## AgZn2AlTe4 (I-42m), Zn vacancy
r2SCAN+rVV10 with HSE06 band edges results
acceptor ionization energy (0/−): 0.11 eV
E_CBM - E(0/−): 1.97 eV
E(−/2−) - E_VBM: 0.43 eV
E_CBM - E(−/2−): 1.65 eV

## CrAlO4 (Cmmm, orthorhombic)
r2SCAN+U results
stiffness matrix element C11: 534 GPa
stiffness matrix element C12: 23.7 GPa
stiffness matrix element C13: 107 GPa
stiffness matrix element C22: 415 GPa
stiffness matrix element C23: 159 GPa
stiffness matrix element C33: 476 GPa

## In3Pd7 (C2/m, monoclinic)
r²SCAN results
remark: metallic, and in good metals electrons carry most of the heat
K/G: 3.11
longitudinal sound velocity: 4.43 km/s
vt: 2.10 km/s
Debye-averaged speed of sound: 2.36 km/s
T_Debye: 278 K
lower limit of lattice thermal conductivity: 0.75 W/m·K

## SnGa2Co2 (P-3m1, trigonal)
r²SCAN results
Sn 5s electron count per atom (filled states): 1.3
centroid of the occupied Sn 5s PDOS (EF = 0): -8.23 eV
Sn 5p electron count per atom (filled states): 2.6
centroid of the occupied Sn 5p PDOS (EF = 0): -4.16 eV

## TaAc2LiS6 (R-3, rhombohedral)
r²SCAN results
density of states effective mass for electrons: 2.7 m₀
effective density of states for electrons at room temperature: 1.1e+20 per cm³
energy distance from the lowest conduction band to the next: 0.12 eV
mh*: 0.50 m₀
m*_DOS,h: 0.54 m₀
effective valence band density of states (300 K): 1e+19 per cm³

## TaCa2Li3S6 (C2/m, monoclinic)
r²SCAN results
cohesive energy per atom with spin-orbit coupling (SOC): 4.54 eV/atom

## InPtLa3 (C2/m, monoclinic)
r²SCAN results
N(EF): 0.82 per eV per atom

## thorium sesquisulfide (Pnma, orthorhombic)
r2SCANh results
formation energy from the elements: -2.3 eV/atom
experiment: formation enthalpy -258.6 kcal/mol (298 K, solution calorimetry)

## Ag2CaSi2 (P4/nmm, tetragonal)
r²SCAN results
ħω_p: 5.32 eV
vF,rms: 7.58 ×10⁵ m/s
product of resistivity and mean free path: 13.7 ×10⁻¹⁶ Ω m²
minimum plasma frequency: 4.87 eV
maximum Drude plasma frequency: 5.53 eV
ρλ along the most favorable axis: 12.6 ×10⁻¹⁶ Ω m²

## In4As3P (Pmm2, orthorhombic), point defect Cr_In, 1b position, fractional coordinates 0, 0.5, 0.02, optimal growth conditions for forming the defect
r2SCAN+rVV10 with HSE06 band edges results
defect formation energy with EF halfway between the VBM and CBM: 1.84 eV

## GeRuSe (Pmn2_1, orthorhombic)
r²SCAN results
electron polaron coupling constant α: 0.384
polaron binding energy E_pol (electron): 12 meV
effective mass of the electron polaron: 0.85 m₀
αh: 0.511
hole polaron binding energy: 15 meV
effective mass of the hole polaron: 1.6 m₀

## Al3InPAsSb2 (Amm2)
PET-OMAD-S (machine-learned potential) results
formation energy from the elements: -0.2 eV/atom

## ZnAlON (Pmc21)
r²SCAN results
remark: signs depend on the cell's orientation
e15 component of the piezoelectric stress tensor: 0.36 C/m²
e24 component of the piezoelectric stress tensor: 0.23 C/m²
e31 component of the piezoelectric stress tensor: 0.92 C/m²
e32 component of the piezoelectric stress tensor: 0.70 C/m²
e33 component of the piezoelectric stress tensor: -0.38 C/m²

## NiCaGeH (P4/nmm, tetragonal)
r²SCAN results
Ni quadrupolar coupling magnitude: 1.88 MHz
highest zero-field quadrupole resonance frequency of the Ni nuclei: 0.938 MHz
electric field gradient (EFG) Vzz at germanium nuclei: 3.70 ×10²¹ V/m²
ηQ(Ge): 0.00
Ge quadrupolar coupling magnitude: 17.5 MHz
highest zero-field quadrupole resonance frequency of the Ge nuclei: 2.92 MHz

## ThSiSe (I4/mmm, tetragonal)
r²SCAN results
average Bader volume per Th atom: 21.4 Å^3
average Bader volume per Si atom: 22.4 Å^3
average Bader volume per Se atom: 27.3 Å^3

## Rb2Mn2C12O12·2H2O (P2_1/c, monoclinic)
r2SCAN+rVV10 results
energy above the ground-state hull: 123 meV/atom
E_coh: 5.56 eV/atom
density: 2.88 g/cc

## Nb3Cr (P63/mmc)
SevenNet-l3i5 (machine-learned potential) results
G_Hill: 39.51 GPa
Young's modulus E in the Hill approximation: 111.3 GPa
Voigt-Reuss-Hill Poisson ratio ν_VRH: 0.408
aggregate compressional wave velocity VP: 5.623 km/s
shear sound speed (polycrystalline): 2.215 km/s
Debye temperature from elastic constants: 290.4 K

## Co3Fe3Mn (Fmm2, orthorhombic), +1.2% uniaxial deformation along [010]
MEAM (force field) results
energy relative to the unstrained structure: 0.923 meV/atom
uniaxial tensile stress (negative in compression): 2.162 GPa

## Hf2TiS4Se2 (C2/m), sheet, 2 layers
r2SCAN+D3(BJ) results
cleaving energy: 0.4 J/m^2

## Y3Ag4Zn4 (Immm)
r²SCAN results
ħω_p: 4.71 eV
vF,rms: 5.32 ×10⁵ m/s
product of resistivity and mean free path: 12.7 ×10⁻¹⁶ Ω m²
minimum plasma frequency: 4.38 eV
maximum Drude plasma frequency: 4.91 eV
ρλ along the most favorable axis: 11.1 ×10⁻¹⁶ Ω m²

## Dy2CBrCl (P3m1)
HSE results
remark: 4f levels left out
calculated min. direct gap: 1.55 eV

## MoNaK2O4 (I-4, tetragonal)
r2SCAN+U results
energy above the ground-state hull: 32 meV/atom
density: 3.12 g/cc

## Pnma CaZrO3(010) with a Fm-3m Pt(100) overlayer
r2SCAN+rVV10 results
shortest interatomic distance across the interface: 2.05 angstrom
dipole-induced potential shift at the interface: 1.29 eV

## Mg2GeSiN4 (Pmn2_1, orthorhombic)
r²SCAN results
formation energy from the elements: -1.0 eV/atom

## Al2In3P2N2As (Pm, monoclinic), +3% uniaxial deformation along [001]
GGA-PBEsol results
volume per atom: 20 Å3/atom

## Rh6WTi (P-6m2, hexagonal)
r²SCAN results
electric field gradient (EFG) Vzz at titanium nuclei: -1.10 ×10²¹ V/m²
ηQ(Ti): 0.00
Ti quadrupolar coupling magnitude: 6.57 MHz
highest zero-field quadrupole resonance frequency of the Ti nuclei: 1.41 MHz
electric field gradient (EFG) Vzz at tungsten nuclei: -5.17 ×10²¹ V/m²
ηQ(W): 0.00

## Y2H2BrCl3 (P3m1)
r2SCAN + spin-orbit coupling results
r2SCAN-calculated gap including spin-orbit effects: 4.41 eV

## VFeCl6 (C2/c, monoclinic)
r2SCAN+U+rVV10 results
formation energy from the elements: -1.3 eV/atom

## Sc2Se2S (Immm, orthorhombic), for T = 600 K
r²SCAN results
median speed of heat-carrying phonons along the lowest-κ direction: 2.0 km/s
κ-weighted median phonon lifetime for transport along the least conductive direction: 14 ps

## Ag2HfF6 (P-62m)
r²SCAN results
electron polaron coupling constant α: 3.06
polaron binding energy E_pol (electron): 136 meV
effective mass of the electron polaron: 1.0 m₀
average LO phonon energy: 42 meV

## V2KO5 (P2_1/m, monoclinic)
GGA-PBEsol results
modulus of rigidity (G): 18 GPa
Young's modulus: 41 GPa

## Hf2ON2 (P1, triclinic)
r2SCAN shifted to the HSE06 gap results
refractive index in the long-wavelength limit: 2.48
high-frequency dielectric constant ε∞: 6.16
n at 589 nm: 2.58
static electronic birefringence: 0.032
birefringence value (Δn) at λ = 589 nm: 0.039
Abbe value: 20